Calculated properties

HgGa$_{4}$P$_{4}$Se in R3m, no. 160 was studied in DD-r²SCANH with spin-orbit coupling, where its DD-r2SCANH minimum direct gap minus fundamental gap equals 0.00 eV. Ba$_{2}$NdAlO$_{5}$ in P2$_{1}$, no. 4 was studied in DD-r²SCANH (remark: 4f levels left out), where its DD-r2SCANH minimum direct gap minus fundamental gap equals 0.02 eV. Within DD-r²SCANH with spin-orbit coupling, Ag$_{2}$MoO$_{4}$ in Fd-3m, no. 227 is found to have a DD-r2SCANH minimum direct gap minus fundamental gap of 0.00 eV. Within DD-r²SCANH with spin-orbit coupling, carlfriesite (CaTe$_{3}$O$_{8}$) is found to have a DD-r2SCANH minimum direct gap minus fundamental gap of 0.09 eV. NaInS2 in R-3m was studied in DD-r²SCANH with spin-orbit coupling, where its DD-r2SCANH minimum direct gap minus fundamental gap equals 0.24 eV.